First-principles data

We ran r²SCAN on Y3AgZn [Cmcm] and found that its unit cell volume is 508.4 Å³, its number of atoms in the cell is 20 and its volume per atom is 25.42 Å³.
When SnTiBa$_2$O$_6$ [P4/mmm, tetragonal] is calculated with GGA-PBE, the volume of the conventional unit cell (Z = 1) is 139.0 Å³.